Computed values

## Ti4TaRu [C2/m, #12]
r2SCAN meta-GGA results
elastic constant C11: 264 GPa
elastic constant C12: 107 GPa
elastic constant C13: 101 GPa
elastic constant C22: 225 GPa
elastic constant C23: 116 GPa
elastic constant C33: 254 GPa

## Li3Lu2ScSe6 [P-31m, #162]
WC results
hole eff. mass (directional harmonic avg.): 0.357 mₑ

## ZrTi3Cu4 [P4mm, #99]
DFT (PBEsol) results
C33: 197.8 GPa
C44: 84.26 GPa
ν (Hill average): 0.307
polycrystalline longitudinal elastic wave velocity v_l: 5.670 km s⁻¹
v_t (polycrystal): 2.993 km s⁻¹
θ_D from elastic constants: 407.5 K

## Be2SnSiAs4 [I-4], (001) surface, ending in half a plane of BeSn over 2 As, from the bulk band edges
r2SCAN meta-GGA results
CBM depth below vacuum: 3.80 eV

## LaIrZnAl [R3m, #160]
r2SCAN meta-GGA results
ρλ figure of merit along the worst transport axis: 35.8 ×10⁻¹⁶ Ω m²
spin polarization P of the electric current: -23 %

## Pd5AuIn2 [Pbam, #55]
r2SCAN meta-GGA results
Fermi-level DOS including spin-orbit effects: 0.35 per eV per atom

## ScGa2AlO6 [R3], (01-15) surface
r2SCAN meta-GGA results
surface energy per unit area: 1.62 J/m²

## minrecordite CaZn(CO3)2, zinc self-interstitial (Zn_{i}), in the growth environment that most promotes this defect
r²SCAN with HSE06 band edges results
remark: further charges may be stable
ΔE_f(q = +2) with the Fermi energy at the VBM: -2.39 eV
ΔE_f(q = 0) with the Fermi energy at the VBM: 4.94 eV

## Ba2SrMoO6 [C2/m, #12]
r2SCAN meta-GGA results
Fröhlich coupling constant α for electrons: 3.07
electron-polaron binding energy E_b: 191 meV
electron polaron effective mass: 2.0 mₑ
Frohlich coupling strength for holes: 5.33
E_b (hole polaron): 343 meV
mean longitudinal optical phonon energy: 60 meV

## BaIrAsF [P4/nmm]
r2SCAN meta-GGA results
bulk modulus B: 87 GPa

## Ta5Mo [Cmmm], at 16 GPa
DFT (PBEsol) results
density of states within about 0.2 eV of the Fermi energy: 1.039 states/eV per atom

## USI3 [Imma]
r²SCAN+rVV10 shifted to the HSE06 gap results
refractive index in the long-wavelength limit: 2.37
electronic contribution to the dielectric constant: 5.61
index of refraction n for 589 nm light: 2.86
double refraction at long wavelengths: 0.404
birefringence at 589 nm: 0.866
optical absorption edge at 1 μm⁻¹ (direct transitions only): 1.59 eV

## FeB-type MnB [Pnma]
r²SCAN+Gutzwiller results
Gutzwiller mass enhancement m*/m: 1.17
√⟨m_z²⟩ on the most magnetic site (DFT+Gutzwiller): 1.80 Bohr magnetons

## tetragonal NbRu(101) on tetragonal Cu2ZnGeS4(001)
r²SCAN+rVV10 with HSE06 band edges results
remark: this method failed a lab check: a barrier's change between two metals on one substrate
electron barrier height: 0.88 eV
hole barrier height: 0.78 eV

## Sc3Ni4Al2 [C2/m]
r2SCAN meta-GGA results
bulk modulus B: 108 GPa

## Fe6BC [Pmc21, #26], (100) face
r2SCAN meta-GGA results
surface energy per unit area: 2.26 J/m²

## ZnHfN2 [P3m1, #156]
HSE06 hybrid DFT results
calculated E_g^dir: 3.69 eV
mass density: 9.33 g/cc
signed distance to the hull of all other phases (positive above): -45 meV atom⁻¹

## MnAsO2At [P21/m, #11]
r2SCAN meta-GGA results
manganese electric field gradient (V_zz): -4.35 ×10²¹ V/m²
EFG asymmetry parameter η at the Mn site: 0.19
magnitude of C_Q(Mn): 34.7 MHz
highest Mn NQR frequency: 10.3 MHz
arsenic electric field gradient (V_zz): -22.9 ×10²¹ V/m²
EFG asymmetry parameter η at the As site: 0.77

## CdZn2Ge3As2P4 [Fdd2]
a photodiode's simulation (drift-diffusion, with HSE06's gap and AMSET on r²SCAN's bands) results
photodiode f_3dB: 32.97 GHz
bandwidth-efficiency product: 32.42 GHz
saturation photocurrent density: 4844.4 A/cm²
quantum efficiency η at λ = 670 nm: 98 %

## BaLaCuSe3 [Pnma, #62], 300 K
r²SCAN+rVV10 results
lattice thermal conductivity: 1.5 W/(m·K)
phonon thermal conductivity of the isotopically pure crystal: 1.5 W/(m·K)
lattice thermal conductivity at a grain size of 100 nm: 1.2 W/(m·K)
lattice component of thermal diffusivity: 1.0 mm²/s
C_V/V: 1.46 MJ/(m³ K)
heat-capacity-weighted relative anharmonic linewidth (% of phonon frequency): 3.7

## Rb2Pd4U6Se17 [P4/mnc, #128]
r²SCAN+rVV10 results
average volume per atom: 26.3 A^3/atom

## MoB(110) (α-MoB structure) covered by Pt(111)
r²SCAN+rVV10 results
remark: this method failed its lab check
work of separation (WoS): 4.28 J/m²
work of adhesion (lesser of the work of separation and twice the metal surface energy): 4.20 J/m²

## CsRbRu2O8 [C2/m, #12]
r2SCAN meta-GGA results
hole eff. mass (b direction): 7.4 mₑ

## Fe12GaSi3 [R-3m, #166]
r2SCAN meta-GGA results
formation energy from the elements: -0.16 eV atom⁻¹